Computed values

Calculations on KBaIrH6 [F-43m] with r2SCAN meta-GGA yield a highest ν_NQR(H) of 0.063 MHz.

With r2SCAN meta-GGA, we obtain for TaAg₂SbO₆ [Fm3̄m] a highest ν_NQR(O) of 1.50 MHz.

Calculations on WSrBa₂O₆ [Fm3̄m] with r2SCAN meta-GGA yield a highest ν_NQR(O) of 0.205 MHz.

With r2SCAN meta-GGA, we obtain for Ba2ZnUO6 [Fm-3m] a highest ν_NQR(O) of 0.445 MHz.

Calculations on IrRhRuV [Pmmm] with r2SCAN meta-GGA yield a highest ν_NQR(Ru) of 4.10 MHz, a V_zz(Rh) of -1.78 ×10²¹ V/m² and a Rh-site field-gradient asymmetry parameter of 0.68.